Calculated properties

Q: What does r²SCAN give for Y2FeSbO7 in Imma, orthorhombic?
A: The cell volume V is 535.5 Å³ and the number of atoms in the cell is 44.

Task: estimate the GGA-PBE result for BaZrO2 in R3m, rhombohedral.
Answer: cell volume V (hexagonal axes) 252.0 Å³ and number of formula units Z 3

Task: estimate the r²SCAN result for Na2ThBr2I4 in C2/m, monoclinic.
Answer: cell volume V 800.9 Å³, number of atoms in the cell 18 and volume per atom 44.50 Å³

Q: What does r²SCAN give for La8Ru2Rh3 in C2/m, monoclinic?
A: The cell volume V (Z = 2) is 781.8 Å³.